Simulation summary

| crystal | symmetry | method | remark | result |
|---|---|---|---|---|
| Ti-Ta-W compound TiTa2W | Immm, #71 | PET-OMAD-S (machine-learned potential) | - | volume of the unit cell (8 atoms) 134.4 Å³ |
| B6Si | R-3m, #166 | hybrid DFT (HSE06) | - | volume of the unit cell (hexagonal axes, 42 atoms) 389.4 Å³ |
| cubic CsSnBr3 | Pm-3m | r²SCAN+D3(BJ) | - | unit-cell volume 194.9 Å³; number of formula units Z 1 |
| Y3O4I | Cmcm, #63 | DFT (r2SCAN) | - | unit-cell volume (32 atoms) 571.2 Å³; volume per atom 17.85 Å³ |
| niobium monoselenide (NbSe) | P63/mmc, #194 | DFT (LDA) | - | unit cell volume (Z = 2) 67.84 Å³ |
| half-Heusler TiFeSb | - | DFT-PBEsol | - | unit cell volume (12 atoms) 202.7 Å³; volume per atom 16.89 Å³ |
| Sn3Pb6Si5 | R3m | DFT (r2SCAN) | - | volume of the unit cell (hexagonal axes, 42 atoms) 1335 Å³ |
| Lu2O2Te | I4/mmm, #139 | DFT-PBE | - | unit-cell volume (Z = 2) 184.5 Å³; volume per atom 18.45 Å³ |
| SnCl3F3Si | C2/m, #12 | r²SCAN+D3(BJ) | - | unit-cell volume (Z = 4) 752.0 Å³; volume per atom 23.50 Å³ |
| NbZn2Al3 | P4/mmm | r²SCAN+SOC | - | cell volume V (Z = 1) 95.00 Å³; volume per atom 15.83 Å³ |
| β-Na2ThF6 | - | PET-MAD-S 1.6+D3(BJ) (machine-learned potential) | - | volume of the conventional unit cell 114.9 Å³; number of formula units Z 1 |
| calcium ruthenium oxide Ca3RuO5 | P-1, #2 | DFT (r2SCAN) | - | volume of the unit cell 702.0 Å³; number of atoms in the cell 54 |
| strontium lithium nitridoaluminate (LiSrAl3N4) | P-1, #2 | DFT (r2SCAN) | - | unit cell volume (Z = 4) 413.3 Å³ |
| calcium cadmium platinum germanide Ca2CdPt4Ge3 | P-4m2, #115 | MACE-MPA-0 (machine-learned potential) | - | unit cell volume (Z = 1) 197.5 Å³ |
| NbMoMn4AlSn | P4/mmm, #123 | r²SCAN+rVV10 | - | unit cell volume (Z = 1) 123.1 Å³ |
| InGa4PAs4 | R3m | hybrid DFT (HSE06) | - | volume of the conventional unit cell (hexagonal axes) 702.4 Å³; number of formula units Z 3 |
| potassium platinum arsenide K2PtAs2 | Cmcm, #63 | r²SCAN+rVV10 | - | cell volume 546.0 Å³; number of formula units Z 4 |
| InAl2AsPSb | C2, #5 | DFT-PBEsol | - | cell volume V 611.8 Å³; number of atoms in the cell 24; volume per atom 25.49 Å³ |
| Na2O8IBr | I-4m2, #119 | DFT-PBEsol | - | conventional cell volume 377.2 Å³; number of formula units Z 2 |
| Cu-Ag-Al compound Cu3Ag2Al4 | Imm2, #44 | DFT-PBEsol | - | volume of the conventional unit cell (Z = 2) 257.0 Å³; volume per atom 14.28 Å³ |
| gadolinium copper manganese oxide Gd2CuMnO6 | P21/m, #11 | r²SCAN+U | - | unit-cell volume (Z = 2) 225.0 Å³; volume per atom 11.25 Å³ |
| titanium germanide Ti5Ge3 | P63/mcm, #193 | revPBE+D3 | - | cell volume V 243.4 Å³; number of atoms in the cell 16 |
| caesium lead iodide (CsPbI3) | I4/mcm, #140 | DFT-PBEsol | - | cell volume V 942.1 Å³; number of atoms in the cell 20 |
| LaYV2O8 | I-4m2 | MACE-MPA-0 (machine-learned potential) | - | cell volume (Z = 2) 354.4 Å³ |
| Cs2MnF2Br4 | I4/mmm | WC | - | conventional cell volume (Z = 2) 550.3 Å³ |
| germanium monosulfide (GeS) | P213, #198 | DFT (r2SCAN) | - | unit cell volume 185.3 Å³; number of atoms in the cell 8 |
| Cu3AsS4 | Fmm2 | DFT-PBEsol | doubtful: it relaxed to a cell whose proportions differ from the given one's by over 8% | conventional cell volume 570.2 Å³; number of atoms in the cell 32 |
| Ru-Ir compound Ru3Ir | Immm, #71 | MACE-MPA-0 (machine-learned potential) | - | unit cell volume (8 atoms) 116.8 Å³ |
| AlGa3Se4F4 | P3m1 | vdW-DF3-opt2 | - | conventional cell volume (12 atoms) 258.0 Å³; volume per atom 21.50 Å³ |
| strontium praseodymium nickel oxide SrPr2Ni2O7 | Cmcm, #63 | PBE+U | - | unit cell volume (48 atoms) 605.8 Å³ |
| Zr2Pd3Al | P63/mmc | DFT (r2SCAN) | - | volume of the conventional unit cell (12 atoms) 205.0 Å³; volume per atom 17.08 Å³ |
| Sn(OH)F | P212121, #19 | r²SCAN+rVV10 | - | unit cell volume (16 atoms) 221.3 Å³ |